HfCu2Si2 (I4/mmm) was studied in HSE06, where its DOS near E<sub>F</sub> (about ±0.2 eV) equals 0.181 states/eV per atom.

Within rev-vdW-DF2, Al<sub>3</sub>AsSeS<sub>2</sub> (Cm) is found to have a DOS near E<sub>F</sub> (about ±0.2 eV) of 0.400 states/eV per atom.

Within SCAN+rVV10, In<sub>3</sub>Ga<sub>2</sub>Sb<sub>5</sub> (P4/mmm) is found to have a DOS near E<sub>F</sub> (about ±0.2 eV) of 0.506 states/eV per atom.

Sr<sub>4</sub>Cu<sub>2</sub>N (I4/mmm) was studied in r2SCAN+SOC, where its DOS near E<sub>F</sub> (about ±0.2 eV) equals 0.503 states/eV per atom.

TiTa<sub>5</sub>Ge<sub>3</sub> (R3) was studied in HISS, where its DOS near E<sub>F</sub> (about ±0.2 eV) equals 0.307 states/eV per atom.

Within r2SCAN+rVV10, Ga<sub>4</sub>Pb (I4/m) (lattice fixed to that of Al<sub>4</sub>Pb) is found to have a DOS near E<sub>F</sub> (about ±0.2 eV) of 0.389 states/eV per atom.

Within PBEsol, the (111) surface of Mg<sub>2</sub>Sc<sub>6</sub>O (Fm-3m) (10.4 Å slab) is found to have a DOS near E<sub>F</sub> (about ±0.2 eV) of 1.137 states/eV per atom.

Within HSE06, Pd2AgCu2In (P-6m2) (at 12 GPa) is found to have a DOS near E<sub>F</sub> (about ±0.2 eV) of 0.245 states/eV per atom.

Within rVV10, NpOI (P4/nmm) (remark: doubtful) is found to have a DOS near E<sub>F</sub> (about ±0.2 eV) of 1.283 states/eV per atom, a spin polarization ratio near the Fermi energy of 100 % and a largest local spin magnetic moment μ<sub>spin</sub> of 3.313 Bohr magnetons.

Within revTPSS, TaNb<sub>4</sub>Ru<sub>5</sub> (P2/m) (under 5 GPa pressure) is found to have a DOS near E<sub>F</sub> (about ±0.2 eV) of 0.664 states/eV per atom.

Ru<sub>2</sub>PtNiAl<sub>4</sub> (P4mm) was studied in r²SCAN, where its DOS near E<sub>F</sub> (about ±0.2 eV) equals 0.379 states/eV per atom.

Within MS1, Ag<sub>4</sub>Co (Ibam) ([100] axis strained uniaxially by +1.5%) is found to have a DOS near E<sub>F</sub> (about ±0.2 eV) of 0.363 states/eV per atom, a spin polarization ratio near the Fermi energy of -22.19 % and a largest local spin magnetic moment μ<sub>spin</sub> of 1.990 Bohr magnetons.

The (11-20) surface of CoCu3Al6 (P3m1) (6.1 Å film) was studied in r²SCAN, where its DOS near E<sub>F</sub> (about ±0.2 eV) equals 0.382 states/eV per atom.

Within LDA, SrTaIr<sub>2</sub>Al (I-4m2) is found to have a DOS near E<sub>F</sub> (about ±0.2 eV) of 0.810 states/eV per atom.

Within PBEsol, a (0001) surface slab of Ni<sub>2</sub>Sn<sub>3</sub> (with a thickness of about 12 Å) (remark: doubtful) is found to have a DOS near E<sub>F</sub> (about ±0.2 eV) of 0.492 states/eV per atom.

Within mBEEF, the (111) surface of VMo (Fd-3m) (10.5 Å slab) is found to have a DOS near E<sub>F</sub> (about ±0.2 eV) of 0.969 states/eV per atom.

RuPt<sub>2</sub>Cd (P4/mmm) was studied in optPBE-vdW, where its DOS near E<sub>F</sub> (about ±0.2 eV) equals 1.021 states/eV per atom and its Fermi-surface average of v<sub>F</sub> equals 3.102 10⁵ m/s.

TiNbSe<sub>4</sub> (P2/m) ((001) plane strained biaxially by +1%) was studied in rVV10, where its DOS near E<sub>F</sub> (about ±0.2 eV) equals 0.564 states/eV per atom, its E<sub>strain</sub> equals 1.829 meV/atom and its average in-plane stress (tensile positive) equals 1.236 GPa.

Within MS-PBEl, NbW<sub>2</sub>Co<sub>4</sub> (I4mm) is found to have a DOS near E<sub>F</sub> (about ±0.2 eV) of 0.709 states/eV per atom, a spin polarization ratio near the Fermi energy of -2.94 % and a largest local spin magnetic moment μ<sub>spin</sub> of 1.760 Bohr magnetons.

Sc<sub>5</sub>Ag<sub>4</sub>In (P4/mmm) ((001) plane strained biaxially by +2.25%) was studied in LDA, where its DOS near E<sub>F</sub> (about ±0.2 eV) equals 0.960 states/eV per atom.

CaMgGa<sub>2</sub>Al (I-4m2) was studied in optPBE-vdW, where its DOS near E<sub>F</sub> (about ±0.2 eV) equals 0.252 states/eV per atom.

CoNiB<sub>2</sub> (Pmn2<sub>1</sub>) was studied in optB86b-vdW, where its DOS near E<sub>F</sub> (about ±0.2 eV) equals 0.459 states/eV per atom.

SrCu (R-3m) was studied in HSE06, where its DOS near E<sub>F</sub> (about ±0.2 eV) equals 0.466 states/eV per atom and its Fermi-surface average of v<sub>F</sub> equals 6.090 10⁵ m/s.

Within HISS+SOC, VAu<sub>3</sub>Cu<sub>2</sub> (P4/mmm) (remark: not the ground state; doubtful) is found to have a DOS near E<sub>F</sub> (about ±0.2 eV) of 0.369 states/eV per atom.

NiAgBi<sub>4</sub> (P4/mmm) was studied in r²SCAN, where its DOS near E<sub>F</sub> (about ±0.2 eV) equals 0.390 states/eV per atom.

Y<sub>2</sub>Ga<sub>2</sub>Ge<sub>2</sub>N (I4/mmm) (under 7.5 GPa pressure) was studied in LDA, where its DOS near E<sub>F</sub> (about ±0.2 eV) equals 0.418 states/eV per atom.

MoCr<sub>3</sub>Al<sub>2</sub>C<sub>2</sub> (P3m1) ((10-10) plane strained biaxially by +1%) was studied in BLYP, where its DOS near E<sub>F</sub> (about ±0.2 eV) equals 0.798 states/eV per atom.

Within sX-LDA, MgSc2Zr (P4mm) is found to have a DOS near E<sub>F</sub> (about ±0.2 eV) of 0.904 states/eV per atom and a Fermi-surface average of v<sub>F</sub> of 2.781 10⁵ m/s.

CoSi2 (Pnnm) was studied in HSEsol, where its DOS near E<sub>F</sub> (about ±0.2 eV) equals 0.211 states/eV per atom.

Within r2SCAN+D3(BJ)-ATM, MoNbCN (P2<sub>1</sub>/m) is found to have a DOS near E<sub>F</sub> (about ±0.2 eV) of 0.405 states/eV per atom.

Pd<sub>4</sub>Cu<sub>3</sub>Sn<sub>2</sub> (C2/m) ((100) plane strained biaxially by +1%) was studied in BLYP, where its DOS near E<sub>F</sub> (about ±0.2 eV) equals 0.286 states/eV per atom.

Within MS1, In<sub>3</sub>Au<sub>2</sub>P<sub>5</sub> (P4/mmm) is found to have a DOS near E<sub>F</sub> (about ±0.2 eV) of 0.451 states/eV per atom.